With r2SCAN meta-GGA, we obtain for PdAu3 in No. 139 a total magnetic moment of 0.00 μB per formula unit.

Calculations on K2Pt2In in No. 164 with r²SCAN+rVV10 yield a total spin moment of 0.00 μB per formula unit.